Calculated properties

Calculations on ScTaO4 (scandium tantalum oxide) (Cmmm) with DFT-LDA yield a conventional cell volume (Z = 2) of 137.7 Å³.
Calculations on Cr2Rh3 intermetallic (I4/mmm) with DFT (PBEsol) yield a conventional cell volume of 126.7 Å³ and a number of formula units Z of 2.
Calculations on Sr3Ca3CoCu2Al3 (Cm) with HSE12 yield a conventional cell volume of 754.7 Å³, a number of atoms in the cell of 24 and a volume per atom of 31.45 Å³.
With vdW-DF-cx, we obtain for SrZn3Ag2 intermetallic (P6/mmm) a conventional cell volume of 114.7 Å³ and a number of formula units Z of 1.
Calculations on hexagonal La2O3 (P-3m1) with DFT (PBEsol) yield a conventional cell volume of 80.03 Å³ and a number of formula units Z of 1.
With DFT (r2SCAN), we obtain for Na2FeH5 (sodium iron hydride) (Cm) a conventional cell volume (Z = 4) of 321.0 Å³.
With DFT-LDA, we obtain for BaCaRh2Ge2 (barium calcium rhodium germanide) (P4mm) a conventional cell volume of 134.3 Å³ and a number of atoms in the cell of 6.
Calculations on Mn2PtAl intermetallic (Cmcm) with DFT (r2SCAN) yield a conventional cell volume of 459.2 Å³ and a number of formula units Z of 8.
Calculations on 3R-WSe2 with optB88-vdW yield a conventional cell volume (hexagonal axes) of 192.1 Å³, a number of atoms in the cell of 9 and a volume per atom of 21.34 Å³.
Calculations on Cd5S4Se (R3m) with Stillinger-Weber (force field) yield a conventional cell volume (hexagonal axes, 30 atoms) of 761.6 Å³.
With r2SCAN+rVV10, we obtain for LiAuSe (lithium gold selenide) (Fddd) a conventional cell volume of 1008 Å³, a number of formula units Z of 16 and a volume per atom of 20.99 Å³.
Calculations on VCoNiSi3 (R3m) with DFT (PBEsol) yield a conventional cell volume (hexagonal axes, Z = 3) of 232.0 Å³.
Calculations on WFe2P12 (Pbcn) with DFT (r2SCAN) yield a conventional cell volume of 864.6 Å³ and a number of formula units Z of 4.
Calculations on SMoO6 (P4212) with DFT (PBEsol) yield a conventional cell volume of 214.4 Å³, a number of atoms in the cell of 16 and a volume per atom of 13.40 Å³.
Calculations on K2Ag3S2I (R-3m) with DFT (r2SCAN) yield a conventional cell volume (hexagonal axes) of 764.6 Å³ and a number of formula units Z of 3.
Calculations on BaMgAsF (P4/nmm) with DFT (r2SCAN) yield a conventional cell volume of 185.7 Å³ and a number of formula units Z of 2.
Calculations on CrTa2S6 (chromium tantalum sulfide) (C2/m) with r2SCAN+rVV10 yield a conventional cell volume of 357.3 Å³ and a number of formula units Z of 2.
With DFT (PBE), we obtain for In2PN (P-4m2) a conventional cell volume (Z = 1) of 83.35 Å³ and a volume per atom of 20.84 Å³.
With PET-OMat-S (machine-learned potential), we obtain for β-NiZn (Pm-3m) a conventional cell volume (2 atoms) of 24.04 Å³.
Calculations on Sr2Ti3O8 (strontium titanium oxide) (C2/m) with DFT (r2SCAN) yield a conventional cell volume of 345.8 Å³ and a number of atoms in the cell of 26.
With r2SCAN+D3(BJ), we obtain for Hf5SSe9 (Cm) a conventional cell volume (30 atoms) of 745.2 Å³ and a volume per atom of 24.84 Å³.
Calculations on ScRhNiCd intermetallic (F-43m) with PET-OMat-S (machine-learned potential) yield a conventional cell volume of 257.6 Å³ and a number of atoms in the cell of 16.
Calculations on Hf2Ti3N5 (hafnium titanium nitride) (C2/m) with DFT (PBEsol) yield a conventional cell volume (20 atoms) of 204.3 Å³ and a volume per atom of 10.22 Å³.
With AM05, we obtain for MgCdTe2 (magnesium cadmium telluride) (P-4m2) a conventional cell volume of 137.0 Å³ and a number of atoms in the cell of 4.
Calculations on Zr2TiTaSi4 (Pmm2) with DFT (r2SCAN) yield a conventional cell volume (8 atoms) of 135.0 Å³.
With GFN1-xTB (tight binding), we obtain for InGaN2 (indium gallium nitride) (P3m1) a conventional cell volume of 179.5 Å³, a number of formula units Z of 3 and a volume per atom of 14.96 Å³.
With r2SCAN+rVV10, we obtain for Zr2Si2Te3Se4 (P-1) a conventional cell volume (Z = 2) of 673.6 Å³.
Calculations on BaMgGa3 intermetallic (F222) with DFT (r2SCAN) yield a conventional cell volume of 473.2 Å³ and a number of atoms in the cell of 20.
With DFT (r2SCAN), we obtain for SrSi4O9 (Pbcm) a conventional cell volume (Z = 4) of 781.8 Å³ and a volume per atom of 13.96 Å³.
With DFT (r2SCAN), we obtain for Pb2InTe2I (Cmcm) a conventional cell volume of 871.0 Å³, a number of formula units Z of 4 and a volume per atom of 36.29 Å³.
With DFT (r2SCAN), we obtain for Li2(BF4)F (I41/amd) a conventional cell volume (32 atoms) of 317.1 Å³.
With EAM (force field), we obtain for Fe3Pd intermetallic (Cmmm) a conventional cell volume (8 atoms) of 99.47 Å³ and a volume per atom of 12.43 Å³.